Q: What does DFT-PBEsol give for Cd$_2$ZnS$_2$Te [No. 156] (remark: without LO-TO splitting)?
A: The highest Γ-point phonon frequency is 295 cm^-1.

Q: What does r2SCAN+rVV10 give for Ag$_2$CdGeTeSe$_3$ [No. 8]?
A: The hole effective mass along [010] is 0.19 m_0, the effective mass of holes at 9° to the ab-plane normal is 0.90 m_0 and the effective hole mass along a direction 9° from the a axis is 6.5 m_0.

Task: estimate the DFT (r2SCAN) result for HfSe [No. 109].
Answer: absorptance averaged over the solar spectrum in the opaque limit 50 %, visible light transmission (VLT) through a 10 nm film 28 %, hyperbolic window width 0.00 eV and average imaginary part of the interband relative permittivity (800–2500 nm) 21

Q: What does DFT (r2SCAN) give for SrHfRh$_2$ [No. 123] (remark: metallic, and in good metals electrons carry most of the heat)?
A: The B/G is 2.40, the speed of longitudinal sound waves is 4.06 km s⁻¹, the transverse elastic wave velocity v$_t$ is 2.10 km s⁻¹, the average speed of sound is 2.35 km s⁻¹, the Debye temperature is 258 K and the κ$_{ph}$,min is 0.62 W/(m·K).

Task: estimate the DFT (r2SCAN) result for HfTi$_2$Al [No. 63].
Answer: N(E$_F$) 0.36 per eV per atom

Q: What does r2SCAN with HSE06 band edges give for S on P's site in CdP2 [I4122]?
A: The (+/0) CTL above the VBM is 1.35 eV and the (+/0) CTL below the CBM is 0.02 eV.

Task: estimate the DFT (r2SCAN) result for LaY2Cu6 [P6/mmm].
Answer: CIELAB lightness 84, redness (a*) 9, CIELAB b* 21 and chroma in the CIE L*a*b* colour space 22

Task: estimate the r2SCAN+U result for RbNpTaO$_6$ [No. 74].
Answer: ΔE$_{hull}$ 30 meV/atom and crystallographic density D$_x$ 6.48 g/cm3

Task: estimate the DFT (r2SCAN) result for ScCuSn$_2$ [No. 63].
Answer: total DOS at the Fermi energy calculated with SOC 0.37 per eV per atom

Task: estimate the r2SCAN+rVV10 result for I-42d AgAlSe2(110) on F-43m AlAs(110) (remark: this method missed its lab check).
Answer: valence band discontinuity ΔE$_v$ (positive if higher in the film) -0.34 eV and conduction band discontinuity ΔE$_c$ (positive if higher in the film) -0.24 eV

Task: estimate the PET-MAD-S 1.6+D3(BJ) (machine-learned potential) result for AsSeCl [No. 156] (+3% biaxial strain in the (0001) plane) (remark: without LO-TO splitting).
Answer: highest Γ-point phonon frequency 262 cm^-1

Q: What does r2SCAN+rVV10 give for strontium oxide (100) (Fm-3m)/aluminum nitride (10-10) (P6$_3$mc), lattice match 2?
A: The work of separation W$_{sep}$ is 1.35 J/m^2, the shortest film–substrate distance is 1.85 Å and the interface dipole potential step ΔV is -2.91 eV.

Task: estimate the hybrid DFT (HSE06) result for BaPd$_2$S$_4$ [No. 11].
Answer: mean atomic volume 22.4 Å3/atom

Q: What does DFT (r2SCAN) give for CsTlPbF$_6$ [No. 149]?
A: The m$_e$* in the ab plane is 7.5 m_0 and the conduction-band effective mass along c is 7.0 m_0.

Q: What does r2SCAN+rVV10 give for barium hexafluorostannate (10-10) (R-3)/HZO(001) (P2$_1$) [ferroelectric hafnia (100)]?
A: The work of separation W$_{sep}$ is 1.34 J/m^2, the shortest film–substrate distance is 1.99 Å and the interface dipole potential step ΔV is -0.841 eV.

Task: estimate the hybrid DFT (HSE06) result for Si on Sc's site next to Si on Sc's site in cubic Sc2O3 [Ia-3] (remark: the host may rearrange around Si_Sc–Si_Sc(+4)).
Answer: μ$_{spin}$(q = +4) 2 Bohr magnetons